Simulation summary

## CoFeAlO4 (P41, no. 76)
r2SCAN+U results
electron mass (along c): 6.2 m_e

## BaIrTeO6 (P312, no. 149)
r²SCAN results
electron mass (in the ab plane): 6.3 m_e
electron mass (along c): 36 m_e